Compound, Space group, Method, Remark, Result
hexagonal CsSb₄O₆Cl, P6/mmm, r2SCAN+rVV10, -, net magnetic moment per formula unit 0.00 μB
Fe4Pd4Ni, I4/mmm, SOGGA, another spin order may be lower, total magnetic moment per formula unit 13.60 μB
orthorhombic Hf₆AlP₂, Fddd, r2SCAN+rVV10, -, magnetic moment 0.00 μB/formula unit
rhombohedral BiSi₂O₄, R32, r2SCAN+rVV10, -, net moment 0.00 μB per formula unit
CuSn2ZnO4, P4/nmm, LDA, -, total magnetic moment 0.00 μB per formula unit
monoclinic Na₃NiF₆, P2₁/c, r2SCAN, -, magnetic moment 3.0 μB per formula unit
monoclinic KLiZnO₂, C2/m, r2SCAN, -, net moment 0.00 μB/formula unit
triclinic V₂P₄S₁₃, P-1, r2SCAN+rVV10, -, net magnetic moment 0.00 μB/formula unit
triclinic Ga₂CrS₄, P-1, r2SCAN+rVV10, -, magnetic moment 0.00 μB per formula unit
monoclinic LiFeTiO₄, C2, PBE0, -, magnetic moment 0.00 μB per formula unit
VFe6Ir, P4/mmm, r2SCAN+SOC, doubtful; another spin order may be lower, total spin moment per formula unit 14.40 μB
orthorhombic Ag₂VO₄, Cmcm, r2SCAN, the magnetic order is undecided, magnetic moment per formula unit 0.00 μB